We ran r2SCAN+rVV10 on Zr2N2Se (P63/mmc) and found that its unit cell volume is 152.0 Å³ and its number of atoms in the cell is 10.
When Ge3Sn (R-3m) is calculated with PET-OMat-S (machine-learned potential), the unit cell volume (hexagonal axes) is 648.7 Å³, the number of atoms in the cell is 24 and the volume per atom is 27.03 Å³.
When CaZrAsPO8 (Cm) is calculated with HSE, the cell volume (24 atoms) is 333.2 Å³.
When La2Pd6Au (P-3m1) is calculated with r²SCAN, the unit cell volume is 176.8 Å³ and the number of atoms in the cell is 9.
When Nb2(PO4)3 (C2/c) is calculated with r²SCAN, the unit cell volume (68 atoms) is 984.0 Å³ and the volume per atom is 14.47 Å³.
We ran r2SCAN+D3(BJ)-ATM on PdPt5Ag2 (Immm) and found that its unit cell volume is 247.4 Å³ and its number of atoms in the cell is 16.
We ran r²SCAN on ZrTiC2 (R-3m) and found that its unit-cell volume (hexagonal axes) is 139.4 Å³, its number of formula units Z is 3 and its volume per atom is 11.62 Å³.
When Ba3CdTc2O9 (P-3m1) is calculated with r²SCAN, the cell volume V (Z = 1) is 208.8 Å³ and the volume per atom is 13.92 Å³.
We ran r²SCAN on BaAl2O(BO3)2 (R32) and found that its unit cell volume (hexagonal axes, Z = 3) is 535.7 Å³ and its volume per atom is 14.88 Å³.
We ran r2SCAN+SOC on B2 RhAl (Pm-3m) and found that its unit cell volume (2 atoms) is 26.41 Å³ and its volume per atom is 13.20 Å³.
When ZrHf5C6 (C2/m) is calculated with MACE-MPA-0 (machine-learned potential), the volume of the unit cell (24 atoms) is 304.3 Å³.
We ran PET-OMAD-S (machine-learned potential) on Sc2In3GaN6 (C2/m) and found that its conventional cell volume (Z = 2) is 279.3 Å³.
We ran PET-OMat-S (machine-learned potential) on AgNi (P-3m1) and found that its unit cell volume is 57.44 Å³ and its number of atoms in the cell is 4.
When AlAs is calculated with r²SCAN, the volume of the conventional unit cell is 183.1 Å³ and the number of atoms in the cell is 8.
When GaLuO3 (R3) is calculated with GGA-PBEsol, the conventional cell volume (hexagonal axes, 30 atoms) is 356.3 Å³.
We ran GGA-PBEsol on SnTiF6 (Fm-3m) and found that its volume of the unit cell is 614.3 Å³ and its number of formula units Z is 4.
We ran r²SCAN on Ba2CuCoN2 (P2_1/c) and found that its conventional cell volume is 1489 Å³ and its number of formula units Z is 12.
When Hg3SSeTe (P3m1) is calculated with TPSS, the unit cell volume is 188.5 Å³ and the number of formula units Z is 1.
We ran GGA-PBEsol on La3Cu2Zn4 (C2/m) and found that its unit cell volume (18 atoms) is 374.9 Å³ and its volume per atom is 20.83 Å³.
When Pd2Ni5IrSi8 (Cm) is calculated with GGA-PBEsol, the unit-cell volume (32 atoms) is 411.2 Å³.
We ran GGA-PBEsol on Ti3VRu2Si4 (Amm2) and found that its unit cell volume is 279.8 Å³, its number of atoms in the cell is 20 and its volume per atom is 13.99 Å³.
We ran r²SCAN on LiAuGa (P-6m2) and found that its unit cell volume (3 atoms) is 48.81 Å³.
We ran PET-MAD-S 1.6 (machine-learned potential) on TiCrC2 (R-3m) and found that its unit-cell volume (hexagonal axes, 12 atoms) is 109.8 Å³.
We ran r²SCAN on TlCaN (P4/nmm) and found that its cell volume V (6 atoms) is 115.2 Å³.